{"compound": "V2HfBa3O9", "space_group": "C2, monoclinic", "method": "r2SCAN+U", "max. phonon frequency [cm^-1]": 780, "highest zone-centre LO frequency [cm^-1]": 778, "mean phonon frequency [cm^-1]": 309, "Debye characteristic temperature from the first moment of the phonon spectrum [K]": 594, "max. phononic bandgap width [cm^-1]": 0, "ZPVE [meV per atom]": 57.5}